1. orthorhombic cesium lithium titanium oxide CsLiTiO3 (space group Cmcm): r2SCAN + spin-orbit coupling Eg (r2SCAN+SOC) 3.84 eV
2. tetragonal ordered Cs1.5K0.5Te (space group P-4m2): r2SCAN + spin-orbit coupling Eg (r2SCAN+SOC) 2.05 eV
3. orthorhombic FrOCN (space group Ima2): r2SCAN + spin-orbit coupling Eg (r2SCAN+SOC) 4.50 eV
4. KPO3NH3 (space group P21/c): r2SCAN + spin-orbit coupling Eg (r2SCAN+SOC) 5.39 eV
5. monoclinic silver pyrosulfate (space group C2/m): r2SCAN + spin-orbit coupling Eg (r2SCAN+SOC) 2.60 eV
6. cubic K3HPo (space group Pm-3m): r2SCAN + spin-orbit coupling Eg (r2SCAN+SOC) 2.58 eV
7. Sr3O2Cl2 (space group C2/m): r2SCAN + spin-orbit coupling Eg (r2SCAN+SOC) 3.44 eV
8. Ba2HfTe2S2 (space group I4/mmm): r2SCAN + spin-orbit coupling Eg (r2SCAN+SOC) 0.25 eV
9. CaMgCdF6 (space group P42nm): r2SCAN + spin-orbit coupling Eg (r2SCAN+SOC) 5.71 eV
10. C22H24Cd2N6O14 (space group P-1): r2SCAN + spin-orbit coupling Eg (r2SCAN+SOC) 3.27 eV
11. tetragonal silver magnesium tin telluride Ag2MgSnTe4 (space group I-42m): r2SCAN + spin-orbit coupling Eg (r2SCAN+SOC) 0.24 eV
12. monoclinic sodium actinium neptunium oxide Na2AcNpO6 (space group P21/c): r2SCAN + spin-orbit coupling Eg (r2SCAN+SOC) 0.92 eV
13. monoclinic rubidium lanthanum scandium sulfide Rb2LaScS4 (space group P2/m): r2SCAN + spin-orbit coupling Eg (r2SCAN+SOC) 2.34 eV